Calculated properties

Compound & Symmetry & Method & Result \\
\hline
Cr2VS4 & C2/m & r²SCAN & separation of the two highest valence bands in the VBM spin channel 0.32 eV \\
orthorhombic Mn₃K₂Te₄ & Ibam, No. 72 & r2SCAN+rVV10 & separation of the two highest valence bands in the VBM spin channel 0.00 eV \\
cubic EuNaFr₂Cl₆ & Fm3̄m, No. 225 & r2SCAN+rVV10 & separation of the two highest valence bands in the VBM spin channel 0.00 eV; energy distance to the opposite-spin VBM 0.24 eV \\
cubic FeYBa₂O₆ & Fm3̄m, No. 225 & r2SCAN+U & separation of the two highest valence bands in the VBM spin channel 0.00 eV \\